Simulation summary

Task: estimate the PBE+D3 result for ZnO.
Answer: shear modulus of a randomly oriented polycrystal 39.2 GPa, Young's modulus of a randomly oriented polycrystal 107 GPa, isotropic Poisson ratio ν 0.369, elastic stiffness coefficient c11 192 GPa, elastic stiffness coefficient c12 116 GPa and elastic stiffness coefficient c13 101 GPa
Experiment gives it a shear modulus of 44.2 GPa, a Young's modulus of 122 GPa (hexagonal, polycrystal, 293 K), a Poisson's ratio of 0.348 (ceramic, 298 K, 1.8% porosity), a C11 of 207 GPa (wurtzite, 298 K), a C12 of 119.7 GPa (wurtzite) and a C13 of 101.3 GPa (hexagonal, single crystal, 293 K, ultrasonic).

Q: What does vdW-DF-cx give for cubic MnV2O4?
A: The shear modulus of a randomly oriented polycrystal is 39.4 GPa, the Young's modulus of a randomly oriented polycrystal is 110 GPa, the isotropic Poisson ratio ν is 0.395, the elastic stiffness coefficient c11 is 225 GPa, the elastic stiffness coefficient c12 is 149 GPa and the elastic stiffness coefficient c13 is 149 GPa.